Compound; Space group; Functional; Volume-normalized absorption cross section of a small nanosphere in water (400–700 nm) [μm²/μm³]; Volume-normalized absorption cross section of a small nanosphere in water (700–1350 nm) [μm²/μm³]
hexagonal CaZn3Sb3; #176; r2SCAN+rVV10; 8.1; 7.7